First-principles data

Within r2SCAN+rVV10, LuAgS2 (R-3m, #166) is found to have a unit cell volume (hexagonal axes, Z = 3) of 244.1 Å³.
Within MACE-MPA-0 (machine-learned potential), GaPdLi2 (F-43m, #216) is found to have a unit cell volume of 227.6 Å³ and a number of formula units Z of 4.
Within PBEsol, cubic barium titanium oxide is found to have a unit cell volume (5 atoms) of 62.67 Å³.
orthorhombic perovskite CoNaF3 was studied in r2SCAN+rVV10, where its unit cell volume (Z = 4) equals 228.4 Å³.
Within r2SCAN+rVV10, MnNiMg5LiO8 (Immm, #71) is found to have a unit cell volume (Z = 2) of 289.6 Å³.
Within HSE06, FeMn5Pt6 (C2/m, #12) (remark: doubtful) is found to have a unit cell volume of 371.9 Å³, a number of formula units Z of 2 and a volume per atom of 15.50 Å³.
AlPdNiSrSi (Pma2, #28) was studied in PBEsol, where its unit cell volume equals 352.9 Å³ and its number of atoms in the cell equals 20.
Y3O (R-3c, #167) was studied in MACE-MPA-0 (machine-learned potential), where its unit cell volume (hexagonal axes) equals 558.6 Å³ and its number of atoms in the cell equals 24.
RhScSi (P-62m, #189) was studied in PBEsol, where its unit cell volume equals 138.3 Å³, its number of formula units Z equals 3 and its volume per atom equals 15.37 Å³.
Within HSE06, AlInSb2 (R3m, #160) is found to have a unit cell volume (hexagonal axes) of 770.9 Å³, a number of formula units Z of 6 and a volume per atom of 32.12 Å³.
Within r²SCAN, LaAgTa4O12 (Amm2) is found to have a unit cell volume (Z = 2) of 484.9 Å³.
Within EAM (force field), Cu2TiCo2 (R-3m, #166) is found to have a unit cell volume (hexagonal axes) of 193.4 Å³ and a number of formula units Z of 3.
AgPt6Hf (R3m, #160) was studied in r²SCAN, where its unit cell volume (hexagonal axes, Z = 12) equals 1527 Å³ and its volume per atom equals 15.91 Å³.
3R-NbSe2 (R3m) was studied in r2SCAN+D3(BJ), where its unit cell volume (hexagonal axes, Z = 3) equals 198.1 Å³.
Zn6BaGe2 (P4/mmm, #123) was studied in r²SCAN, where its unit cell volume equals 167.2 Å³ and its number of atoms in the cell equals 9.
Within PBEsol, MnAl3Zn2S8 (R-3m, #166) is found to have a unit cell volume (hexagonal axes) of 729.3 Å³ and a number of atoms in the cell of 42.
Within PBEsol, Pd2La2Mg3 (C2/m, #12) is found to have a unit cell volume of 323.2 Å³, a number of formula units Z of 2 and a volume per atom of 23.08 Å³.
CdSiCl6 (R-3, #148) was studied in MS2, where its unit cell volume (hexagonal axes, Z = 3) equals 536.2 Å³.
Within PBE, Ta6FeNi (Pm-3) is found to have a unit cell volume of 131.7 Å³ and a number of formula units Z of 1.
NiFe2K3F9 (P4/mmm, #123) was studied in PBE+U, where its unit cell volume (Z = 1) equals 214.5 Å³.
Within PBEsol, CO2 (P42/mnm) is found to have a unit cell volume (Z = 2) of 53.82 Å³.
PbCuDy (P63mc, #186) was studied in PBEsol, where its unit cell volume equals 129.4 Å³ and its number of atoms in the cell equals 6.
Ru4LaCaGe4 (P4/mmm, #123) was studied in HSEsol, where its unit cell volume equals 178.9 Å³, its number of atoms in the cell equals 10 and its volume per atom equals 17.89 Å³.
Within r²SCAN, Mn12U2P7 (P-6, #174) is found to have a unit cell volume of 294.4 Å³, a number of atoms in the cell of 21 and a volume per atom of 14.02 Å³.
NiAs-type BaO (P63/mmc) was studied in HSE06, where its unit cell volume equals 81.76 Å³, its number of atoms in the cell equals 4 and its volume per atom equals 20.44 Å³.
Within MACE-MPA-0 (machine-learned potential), PtMoNb2 (P4/mmm, #123) is found to have a unit cell volume of 67.02 Å³ and a number of atoms in the cell of 4.
Within r²SCAN, orthorhombic dicalcium germanide is found to have a unit cell volume (Z = 4) of 333.5 Å³.
Within r2SCAN+rVV10, tetragonal potassium chromium trifluoride is found to have a unit cell volume (20 atoms) of 286.4 Å³.
ordered Ba0.5Ca0.5Te (P4/mmm, #123) was studied in HISS, where its unit cell volume (4 atoms) equals 154.7 Å³.
Mg2Sc2Zr (I4/mmm) was studied in PBEsol, where its unit cell volume equals 227.6 Å³, its number of atoms in the cell equals 10 and its volume per atom equals 22.76 Å³.
VNbO4 (Imm2) was studied in PBEsol, where its unit cell volume equals 210.5 Å³ and its number of atoms in the cell equals 12.
AlBP2 (P-4m2, #115) was studied in PBEsol, where its unit cell volume equals 125.5 Å³ and its number of formula units Z equals 2.